Hole transport in Cs2 S4 Zn3 (space group Ibam) was studied in HSE06 + SOC, where its largest ratio of power factor to scattering time at 300 K equals 9.3 ×10¹⁰ W/(m K² s).

Within DD-r2SCANH with spin-orbit coupling, Be1 Te4 Zn3 (space group I-42m) is found to have a lowest direct band-to-band transition energy minus band gap in DD-r2SCANH of 0.02 eV.

Within DFT (PBEsol), the neutral C self-interstitial in C1 Hf1 S1 Zr1 (space group P-6m2) (supercell of 32 atoms) is found to have a DOS within ~0.4 eV of E_F of 0.252 states/eV per atom.

Within r2SCAN meta-GGA, B6 Nb1 Ti2 (space group P6/mmm) is found to have a density of 5.34 g/cm3, an energy above the convex hull of competing phases of -6 meV per atom, a cohesive energy per atom of 6.87 eV atom⁻¹ and a N(E_F) of 0.22 per eV per atom.

Within r2SCAN + SOC, In1 O1 (space group I4/mmm) is found to have an intrinsic a-axis conductivity normalised by the relaxation time τ at 600 K of 8.4e-05 ×10¹⁸ per Ω m s, an intrinsic a-axis conductivity normalised by the relaxation time τ at 900 K of 0.0050 ×10¹⁸ per Ω m s, an undoped electrical conductivity over relaxation time along the c axis at 600 K of 0.00038 ×10¹⁸ per Ω m s and an undoped electrical conductivity over relaxation time along the c axis at 900 K of 0.021 ×10¹⁸ per Ω m s.

Within r2SCAN+rVV10, C(110) (Fd-3m) grown on LaCuOSe(101) (P4/nmm) is found to have a shortest interatomic distance across the interface of 1.99 Å.

A substitutional Cr impurity at the In site in Al1 As3 In2 (space group I-4m2) was studied in r2SCAN+rVV10 with HSE06 band edges, where its ZPL (h⁺ capture at q = -1) equals 0.88 eV, its d_FC (hole capture, initial charge state -1) equals 0.14 eV, its average phonon energy ⟨ħω⟩ for hole trapping at a defect of charge -1 equals 22 meV, its lower bound on the Huang–Rhys factor S for hole capture in charge state -1 equals 6.2, its classical barrier ΔE_b for non-radiative hole capture in the -1 charge state equals 0.97 eV and its luminescence band maximum for radiative capture of a hole by the defect with charge -1 equals 0.74 eV.

NaNi(SO4)F·2H2O (space group P21/m) was studied in r2SCAN+U, where its √⟨u_a²⟩ of Na at 298 K equals 0.118 Å, its r.m.s. amplitude of vibration of sodium parallel to the b axis at 298 K equals 0.179 Å, its u_rms of Na along c at 298 K equals 0.124 Å, its √⟨u_a²⟩ of Ni at 298 K equals 0.091 Å, its r.m.s. amplitude of vibration of nickel parallel to the b axis at 298 K equals 0.081 Å and its u_rms of Ni along c at 298 K equals 0.090 Å.